Computed values

formula  symmetry  functional  unit cell volume [Å³]  number of formula units Z
MgSc2Cd  Fm-3m  PBEsol  346.5  4